| crystal | space group | method | result |
|---|---|---|---|
| InAlPSb | P3m1 | PBEsol+D3 | unit cell volume 108.4 Å³; number of formula units Z 1; volume per atom 27.09 Å³ |
| Sc₂(CN₂)₃ | R3̄c | r2SCAN | unit cell volume (hexagonal axes, 66 atoms) 890.3 Å³ |
| BiO₂ | Pbcn | r2SCAN | unit cell volume (48 atoms) 699.8 Å³ |
| TiMoBr₂Cl₄ | C2 | r2SCAN+U+rVV10 | unit cell volume 415.7 Å³; number of formula units Z 2 |
| Sc₂TeSeH₂ | P6̄m2 | PET-OMat-S (machine-learned potential) | unit cell volume (6 atoms) 92.30 Å³; volume per atom 15.38 Å³ |
| RbK₂P | Fm3̄m | r2SCAN | unit cell volume 510.2 Å³; number of formula units Z 4; volume per atom 31.89 Å³ |
| KMgH₃ | Pm3̄m | r2SCAN+rVV10 | unit cell volume (5 atoms) 62.85 Å³ |
| matlockite-type SrIF | - | rev-vdW-DF2 | unit cell volume 159.1 Å³; number of formula units Z 2; volume per atom 26.52 Å³ |
| 2H-YCuO₂ | - | HSE06 | unit cell volume 122.6 Å³; number of formula units Z 2 |
| ordered Ti₀.₅Zr₁.₅Ga | Fmm2 | MACE-MPA-0 (machine-learned potential) | unit cell volume (24 atoms) 467.3 Å³ |
| BeZn₂Se₃ | Immm | LDA | unit cell volume (12 atoms) 204.3 Å³; volume per atom 17.03 Å³ |
| KCaI3 | P4/mbm | PW91 | unit cell volume 447.1 Å³; number of formula units Z 2; volume per atom 44.71 Å³ |